Calculated properties

Formula & Symmetry & Method & Remark & Result \\
\hline
CoPd2CuO & P4/mmm & r2SCAN meta-GGA & doubtful & cell volume (5 atoms) 65.57 Å³ \\
cubic perovskite O3SrZr & - & DFT (PBEsol) & - & cell volume (5 atoms) 70.15 Å³ \\
Li2Mg & Fd-3m & DFT (PBEsol) & - & cell volume (24 atoms) 472.5 Å³ \\
KRuO4 & I41/a & SevenNet-0 (machine-learned potential) & - & cell volume 435.5 Å³; number of atoms in the cell 24 \\